Mn₂Ga₅ in P4/mbm by PBEsol+DMFT at 600 K with a fixed double counting -> magnetic ions' share of the states at the poorer edge of the gap by DMFT, taken as 0 if there is no gap or a wide band sets it 0.00 %
Ca2LaAg6 in P6/mmm by r2SCAN -> states at the Fermi level 0.51 per eV per atom